Simulation summary

Al3Ag in #47 was studied in DFT-r2SCAN (remark: doubtful: two programs disagree under PBEsol), where its average Grüneisen parameter at 300 K equals 2.262.